Calculated properties

Task: estimate the r²SCAN result for ScNi2Ag intermetallic (space group P4/mmm).
Answer: plasma frequency 2.81 eV, rms Fermi velocity ⟨v_F²⟩^(1/2) 3.67 ×10⁵ m/s, ρ_0 × λ 32.5 ×10⁻¹⁶ Ω m², min. plasma freq. 2.18 eV, maximum Drude plasma frequency 3.07 eV and resistivity–mean free path product along the best axis 25.9 ×10⁻¹⁶ Ω m²

Task: estimate the r²SCAN result for hafnium arsenide (HfAs2) (space group P4/nmm).
Answer: plasma frequency 5.37 eV, rms Fermi velocity ⟨v_F²⟩^(1/2) 8.07 ×10⁵ m/s, ρ_0 × λ 15.2 ×10⁻¹⁶ Ω m², min. plasma freq. 2.66 eV, maximum Drude plasma frequency 6.30 eV and resistivity–mean free path product along the best axis 11.6 ×10⁻¹⁶ Ω m²

Q: What does r²SCAN give for SrRh2SiAs (space group I4mm)?
A: The plasma frequency is 3.40 eV, the rms Fermi velocity ⟨v_F²⟩^(1/2) is 3.88 ×10⁵ m/s, the ρ_0 × λ is 17.7 ×10⁻¹⁶ Ω m², the min. plasma freq. is 3.33 eV, the maximum Drude plasma frequency is 3.52 eV and the resistivity–mean free path product along the best axis is 17.1 ×10⁻¹⁶ Ω m².

Task: estimate the r²SCAN result for La2Pd5Zn (space group I4mm).
Answer: plasma frequency 2.48 eV, rms Fermi velocity ⟨v_F²⟩^(1/2) 2.83 ×10⁵ m/s, ρ_0 × λ 28.4 ×10⁻¹⁶ Ω m², min. plasma freq. 2.34 eV, maximum Drude plasma frequency 2.54 eV and resistivity–mean free path product along the best axis 27.4 ×10⁻¹⁶ Ω m²

Q: What does r²SCAN give for BaRhCuSb2 (space group P4/nmm)?
A: The plasma frequency is 4.30 eV, the rms Fermi velocity ⟨v_F²⟩^(1/2) is 6.06 ×10⁵ m/s, the ρ_0 × λ is 17.1 ×10⁻¹⁶ Ω m², the min. plasma freq. is 2.84 eV, the maximum Drude plasma frequency is 4.86 eV and the resistivity–mean free path product along the best axis is 13.6 ×10⁻¹⁶ Ω m².

Q: What does r²SCAN give for LaZnGa3 (space group I4mm)?
A: The plasma frequency is 4.10 eV, the rms Fermi velocity ⟨v_F²⟩^(1/2) is 7.41 ×10⁵ m/s, the ρ_0 × λ is 23.9 ×10⁻¹⁶ Ω m², the min. plasma freq. is 2.85 eV, the maximum Drude plasma frequency is 4.60 eV and the resistivity–mean free path product along the best axis is 20.1 ×10⁻¹⁶ Ω m².

Q: What does r2SCAN+U give for strontium iron titanium oxide (Sr3Fe2TiO9) (space group P4/mmm)?
A: The plasma frequency is 2.26 eV, the rms Fermi velocity ⟨v_F²⟩^(1/2) is 5.91 ×10⁵ m/s, the ρ_0 × λ is 61.7 ×10⁻¹⁶ Ω m², the min. plasma freq. is 1.23 eV, the maximum Drude plasma frequency is 2.62 eV and the resistivity–mean free path product along the best axis is 48.2 ×10⁻¹⁶ Ω m².

Q: What does r²SCAN give for lanthanum aluminum antimonide (La5Al2Sb) (space group I4/mcm)?
A: The plasma frequency is 1.81 eV, the rms Fermi velocity ⟨v_F²⟩^(1/2) is 2.16 ×10⁵ m/s, the ρ_0 × λ is 35.7 ×10⁻¹⁶ Ω m², the min. plasma freq. is 1.67 eV, the maximum Drude plasma frequency is 1.88 eV and the resistivity–mean free path product along the best axis is 32.5 ×10⁻¹⁶ Ω m².

Q: What does r²SCAN give for Sc8RhZn2 intermetallic (space group C2/m)?
A: The plasma frequency is 1.92 eV, the rms Fermi velocity ⟨v_F²⟩^(1/2) is 2.17 ×10⁵ m/s, the ρ_0 × λ is 30.5 ×10⁻¹⁶ Ω m², the min. plasma freq. is 1.65 eV, the maximum Drude plasma frequency is 2.13 eV and the resistivity–mean free path product along the best axis is 26.3 ×10⁻¹⁶ Ω m².

Task: estimate the r²SCAN result for copper cobalt selenide (Cu3Co3Se8) (space group R-3m).
Answer: plasma frequency 2.73 eV, rms Fermi velocity ⟨v_F²⟩^(1/2) 3.23 ×10⁵ m/s, ρ_0 × λ 22.2 ×10⁻¹⁶ Ω m², min. plasma freq. 2.69 eV, maximum Drude plasma frequency 2.79 eV and resistivity–mean free path product along the best axis 22.1 ×10⁻¹⁶ Ω m²

Task: estimate the r²SCAN result for Nb2Mo3 intermetallic (space group I4/mmm).
Answer: plasma frequency 7.06 eV, rms Fermi velocity ⟨v_F²⟩^(1/2) 7.76 ×10⁵ m/s, ρ_0 × λ 8.41 ×10⁻¹⁶ Ω m², min. plasma freq. 6.50 eV, maximum Drude plasma frequency 7.32 eV and resistivity–mean free path product along the best axis 7.86 ×10⁻¹⁶ Ω m²

Task: estimate the r²SCAN result for Y3Co6Ga2 intermetallic (space group Im-3m).
Answer: plasma frequency 1.94 eV, rms Fermi velocity ⟨v_F²⟩^(1/2) 1.46 ×10⁵ m/s, ρ_0 × λ 26.8 ×10⁻¹⁶ Ω m² and current spin polarisation P 60 %

Task: estimate the r²SCAN result for scandium platinum silicide (Sc4Pt7Si2) (space group Pbam).
Answer: plasma frequency 3.03 eV, rms Fermi velocity ⟨v_F²⟩^(1/2) 3.83 ×10⁵ m/s, ρ_0 × λ 22.0 ×10⁻¹⁶ Ω m², min. plasma freq. 1.42 eV, maximum Drude plasma frequency 4.61 eV and resistivity–mean free path product along the best axis 9.92 ×10⁻¹⁶ Ω m²

Q: What does r²SCAN give for calcium copper arsenide (Ca3Cu6As5) (space group Pmmn)?
A: The plasma frequency is 2.97 eV, the rms Fermi velocity ⟨v_F²⟩^(1/2) is 4.60 ×10⁵ m/s, the ρ_0 × λ is 27.7 ×10⁻¹⁶ Ω m², the min. plasma freq. is 1.83 eV, the maximum Drude plasma frequency is 3.70 eV and the resistivity–mean free path product along the best axis is 17.7 ×10⁻¹⁶ Ω m².

Task: estimate the r2SCAN+rVV10 result for calcium lanthanum nitride (Ca2LaN) (space group P4/nmm).
Answer: plasma frequency 2.93 eV, rms Fermi velocity ⟨v_F²⟩^(1/2) 4.20 ×10⁵ m/s, ρ_0 × λ 26.8 ×10⁻¹⁶ Ω m², min. plasma freq. 1.42 eV, maximum Drude plasma frequency 3.44 eV and resistivity–mean free path product along the best axis 19.7 ×10⁻¹⁶ Ω m²

Task: estimate the r²SCAN result for Y4RuGe8 (space group Pmm2).
Answer: plasma frequency 3.59 eV, rms Fermi velocity ⟨v_F²⟩^(1/2) 4.62 ×10⁵ m/s, ρ_0 × λ 20.0 ×10⁻¹⁶ Ω m², min. plasma freq. 1.67 eV, maximum Drude plasma frequency 4.70 eV and resistivity–mean free path product along the best axis 12.6 ×10⁻¹⁶ Ω m²

Q: What does r²SCAN give for TiTaPt2 intermetallic (space group P4/mmm)?
A: The plasma frequency is 5.94 eV, the rms Fermi velocity ⟨v_F²⟩^(1/2) is 6.24 ×10⁵ m/s, the ρ_0 × λ is 9.11 ×10⁻¹⁶ Ω m², the min. plasma freq. is 5.82 eV, the maximum Drude plasma frequency is 6.17 eV and the resistivity–mean free path product along the best axis is 9.08 ×10⁻¹⁶ Ω m².

Q: What does r²SCAN give for RhPtZn (space group Pm)?
A: The plasma frequency is 5.71 eV, the rms Fermi velocity ⟨v_F²⟩^(1/2) is 5.44 ×10⁵ m/s, the ρ_0 × λ is 8.63 ×10⁻¹⁶ Ω m², the min. plasma freq. is 4.58 eV, the maximum Drude plasma frequency is 6.62 eV and the resistivity–mean free path product along the best axis is 6.50 ×10⁻¹⁶ Ω m².

Task: estimate the r²SCAN result for Ni3Zn intermetallic (space group Pm-3m).
Answer: plasma frequency 5.60 eV, rms Fermi velocity ⟨v_F²⟩^(1/2) 4.60 ×10⁵ m/s, ρ_0 × λ 8.48 ×10⁻¹⁶ Ω m² and current spin polarisation P 20 %

Q: What does r²SCAN give for yttrium aluminum tin silicide (Y2Al2SnSi) (space group Amm2)?
A: The plasma frequency is 3.94 eV, the rms Fermi velocity ⟨v_F²⟩^(1/2) is 6.76 ×10⁵ m/s, the ρ_0 × λ is 22.8 ×10⁻¹⁶ Ω m², the min. plasma freq. is 3.16 eV, the maximum Drude plasma frequency is 4.48 eV and the resistivity–mean free path product along the best axis is 16.5 ×10⁻¹⁶ Ω m².

Q: What does r²SCAN give for Sc2In intermetallic (space group P63/mmc)?
A: The plasma frequency is 2.46 eV, the rms Fermi velocity ⟨v_F²⟩^(1/2) is 2.46 ×10⁵ m/s, the ρ_0 × λ is 21.9 ×10⁻¹⁶ Ω m², the min. plasma freq. is 2.23 eV, the maximum Drude plasma frequency is 2.85 eV and the resistivity–mean free path product along the best axis is 16.2 ×10⁻¹⁶ Ω m².

Task: estimate the r²SCAN result for ThAs (space group Pm-3m).
Answer: plasma frequency 4.24 eV, rms Fermi velocity ⟨v_F²⟩^(1/2) 5.74 ×10⁵ m/s, ρ_0 × λ 16.2 ×10⁻¹⁶ Ω m² and current spin polarisation P 19 %

Task: estimate the r²SCAN result for Y5Ge2O12 (space group C2/m).
Answer: plasma frequency 0.91 eV, rms Fermi velocity ⟨v_F²⟩^(1/2) 0.95 ×10⁵ m/s, ρ_0 × λ 64.5 ×10⁻¹⁶ Ω m², min. plasma freq. 0.64 eV, maximum Drude plasma frequency 1.27 eV and resistivity–mean free path product along the best axis 39.3 ×10⁻¹⁶ Ω m²

Task: estimate the r²SCAN result for SrLa3Ni (space group Pm-3m).
Answer: plasma frequency 3.27 eV, rms Fermi velocity ⟨v_F²⟩^(1/2) 3.16 ×10⁵ m/s, ρ_0 × λ 15.8 ×10⁻¹⁶ Ω m² and current spin polarisation P -22 %

Task: estimate the r2SCAN+rVV10 result for indium bismuth telluride (In4BiTe2) (space group I41/amd).
Answer: plasma frequency 3.43 eV, rms Fermi velocity ⟨v_F²⟩^(1/2) 5.63 ×10⁵ m/s, ρ_0 × λ 25.7 ×10⁻¹⁶ Ω m², min. plasma freq. 3.42 eV, maximum Drude plasma frequency 3.44 eV and resistivity–mean free path product along the best axis 25.1 ×10⁻¹⁶ Ω m²

Task: estimate the r²SCAN result for Ta2V4Ge3N3 (space group C2/c).
Answer: plasma frequency 2.68 eV, rms Fermi velocity ⟨v_F²⟩^(1/2) 2.60 ×10⁵ m/s, ρ_0 × λ 19.8 ×10⁻¹⁶ Ω m², min. plasma freq. 1.95 eV, maximum Drude plasma frequency 3.01 eV and resistivity–mean free path product along the best axis 16.3 ×10⁻¹⁶ Ω m²

Task: estimate the r²SCAN result for iron cobalt gallium silicide (Fe4Co8Ga3Si) (space group R-3m).
Answer: plasma frequency 5.54 eV, rms Fermi velocity ⟨v_F²⟩^(1/2) 7.49 ×10⁵ m/s, ρ_0 × λ 13.4 ×10⁻¹⁶ Ω m², min. plasma freq. 5.25 eV, maximum Drude plasma frequency 5.67 eV and resistivity–mean free path product along the best axis 12.6 ×10⁻¹⁶ Ω m²

Q: What does r²SCAN give for Ca2GeSi (space group Amm2)?
A: The plasma frequency is 2.75 eV, the rms Fermi velocity ⟨v_F²⟩^(1/2) is 4.53 ×10⁵ m/s, the ρ_0 × λ is 31.6 ×10⁻¹⁶ Ω m², the min. plasma freq. is 1.99 eV, the maximum Drude plasma frequency is 3.29 eV and the resistivity–mean free path product along the best axis is 22.4 ×10⁻¹⁶ Ω m².

Task: estimate the r²SCAN result for NiCuZn (space group Imm2).
Answer: plasma frequency 6.58 eV, rms Fermi velocity ⟨v_F²⟩^(1/2) 7.14 ×10⁵ m/s, ρ_0 × λ 8.31 ×10⁻¹⁶ Ω m², min. plasma freq. 5.69 eV, maximum Drude plasma frequency 7.22 eV and resistivity–mean free path product along the best axis 7.38 ×10⁻¹⁶ Ω m²

Task: estimate the r²SCAN result for La2Ir5Ga4 (space group Fmmm).
Answer: plasma frequency 3.31 eV, rms Fermi velocity ⟨v_F²⟩^(1/2) 4.30 ×10⁵ m/s, ρ_0 × λ 21.8 ×10⁻¹⁶ Ω m², min. plasma freq. 2.03 eV, maximum Drude plasma frequency 4.82 eV and resistivity–mean free path product along the best axis 11.8 ×10⁻¹⁶ Ω m²

Task: estimate the r²SCAN result for zirconium rhodium germanide (Zr6RhGe2) (space group P-62m).
Answer: plasma frequency 3.22 eV, rms Fermi velocity ⟨v_F²⟩^(1/2) 2.54 ×10⁵ m/s, ρ_0 × λ 12.9 ×10⁻¹⁶ Ω m², min. plasma freq. 2.52 eV, maximum Drude plasma frequency 4.29 eV and resistivity–mean free path product along the best axis 7.85 ×10⁻¹⁶ Ω m²

Q: What does r²SCAN give for FePd3 (space group P63/mmc)?
A: The plasma frequency is 4.78 eV, the rms Fermi velocity ⟨v_F²⟩^(1/2) is 5.05 ×10⁵ m/s, the ρ_0 × λ is 14.8 ×10⁻¹⁶ Ω m², the min. plasma freq. is 4.27 eV, the maximum Drude plasma frequency is 5.01 eV and the resistivity–mean free path product along the best axis is 13.8 ×10⁻¹⁶ Ω m².